crystal	symmetry	case	method	remark	result
AgIn2AsTe2	I-4m2	(001) surface	r2SCAN	-	surface ionization energy 5.00 eV
orthorhombic RaScF5	Cmcm	-	r2SCAN	-	electron mass (along c) 2.6 m_e; electron mass (along a) 26 m_e
monoclinic CsRb2Ge2Br7	C2/m	-	r²SCAN+rVV10	-	volume 35.1 Å³ per atom
InAl3As4	P-43m	-	Boltzmann equation in the hybrid HSE06	-	share of the lattice thermal conductivity that is tunnelling between modes at 300 K by the Boltzmann equation in HSE06 0.62 %; ratio of the best direction's lattice thermal conductivity to the worst's at 300 K by the Boltzmann equation in HSE06 1.00; lattice thermal conductivity in its worst direction at 300 K by the Boltzmann equation in HSE06 31.37 W/(m K); mean width of the phonons, as a share of their frequency, at 300 K by the Boltzmann equation in HSE06 0.35 %; mean lattice thermal conductivity in HSE06 at 300 K 31.4 W/(m K)
tetragonal Sc5RuAl4	P4/mmm	-	r2SCAN	-	permittivity at 633 nm (ε1) 2.3; permittivity at 633 nm (ε2) 30
V3O6(AsO4)	P-4m2	-	Meep, on r²SCAN+U with the gap of HSE06	-	wire-grid extinction ratio at 365 nm 0.9 dB; wire-grid transmittance at 365 nm 95 %
tetragonal ZnAl2GeSb4	P-42m	-	r²SCAN+rVV10	-	shear modulus 31 GPa; Young's modulus 78 GPa
hexagonal Sn3Ti3CoSeS	P-6	-	SG4	-	volume 18.0 Å³ per atom
NaAgFeBr5	C2/c	-	r²SCAN+U+rVV10	-	computed band gap 0.78 eV
spinel ZnAl2Se4	-	-	r2SCAN	-	distance to the next valence band 0.00 eV
rhombohedral Cs2K2HgSb2	R-3m	-	r²SCAN + spin-orbit coupling	-	r2SCAN gap with the coupling 1.09 eV
orthorhombic Y4SbSe3	Cmmm	-	r²SCAN+rVV10	-	nearest neighbours (Y–Se) 2.85 Å; nearest neighbours (Y–Sb) 3.00 Å
tetragonal Hf3Te2	I4/mmm	-	vdW-DF3-opt2	-	density 10.78 g/cm³; energy above competing phases -12 meV/atom; states at Fermi level 0.48 per eV per atom
tetragonal CuAuInAlSe4 (101) surface	I-4	-	r²SCAN+rVV10	-	surface energy 0.38 J/m²
glassy Hf0.1667Si0.1667O0.6667	-	Sb dopant on a Hf site (Sb_{Hf}), avg. over sites	r2SCAN	the same calculation in HSE06 failed its lab check; a learned potential made the glass	transition level above valence band (+1/0) 1.98 eV; transition level above valence band (0/-1) 1.40 eV; transition level above valence band (+1/-1) 1.69 eV
orthorhombic Y2Se2S	Cmcm	conduction electrons	HSE06 + spin-orbit coupling	-	Seebeck coefficient at 300 K (doping 1e+18 per cm³) -420 μV/K; Seebeck coefficient at 300 K (doping 1e+19 per cm³) -228 μV/K; Seebeck coefficient at 300 K (doping 1e+20 per cm³) -76 μV/K